Computed values

Task: estimate the HSE06 result for orthorhombic Ag$_2$GeTe$_2$Se (Cmc2$_1$, orthorhombic).
Answer: calculated least direct gap 0.72 eV, calculated band gap with spin-orbit coupling 0.53 eV and calculated least direct gap with spin-orbit coupling 0.55 eV

Task: estimate the r2SCANh result for cubic NiO$_2$ (Fd$\bar{3}$m, cubic).
Answer: calculated least direct gap 2.61 eV, density 5.09 g/cm³ and energy above competing phases 161 meV/atom

Q: What does r2SCAN give for orthorhombic Li$_2$(OH)I (Pnma, orthorhombic)?
A: The calculated least direct gap is 5.01 eV and the calculated band gap with spin-orbit coupling is 4.74 eV.

Task: estimate the HSE06 result for tetragonal CoMnAlO$_4$ (P4$_1$22, tetragonal).
Answer: calculated least direct gap 2.72 eV

Q: What does GW (G0W0 from r2SCAN) give for tetragonal Sr$_4$Hf$_3$O$_{10}$ (I4/mmm, tetragonal)?
A: The calculated least direct gap is 6.29 eV, the quasiparticle weight at valence top is 0.77, the quasiparticle weight at conduction bottom is 0.84, the calculated band gap with spin-orbit coupling is 5.96 eV and the calculated least direct gap with spin-orbit coupling is 6.21 eV.

Q: What does HSE06 give for monoclinic ZnPdScO$_4$ (C2/c, monoclinic)?
A: The calculated least direct gap is 2.16 eV.

Task: estimate the r2SCAN result for trigonal Ba$_6$Y$_2$PtRu$_3$O$_{18}$ (P3m1, trigonal).
Answer: calculated least direct gap 0.56 eV and calculated band gap with spin-orbit coupling 0.42 eV

Task: estimate the HSE06 result for orthorhombic Ba$_2$TaO$_5$ (Pnma, orthorhombic).
Answer: calculated least direct gap 2.25 eV and calculated band gap with spin-orbit coupling 2.25 eV

Q: What does HSE06 give for triclinic C$_{11}$H$_{13}$CrNO$_5$S (P$\bar{1}$, triclinic)?
A: The calculated least direct gap is 3.16 eV and the calculated band gap with spin-orbit coupling is 3.16 eV.

Task: estimate the HSE06 result for orthorhombic K$_2$PtS$_2$ (Immm, orthorhombic).
Answer: calculated least direct gap 3.09 eV

Task: estimate the HSE06 result for monoclinic NaPtO(SO$_4$) (C2/c, monoclinic).
Answer: calculated least direct gap 1.49 eV

Task: estimate the r2SCAN result for MgZn2(AsO4)2 (P21/c).
Answer: calculated least direct gap 3.70 eV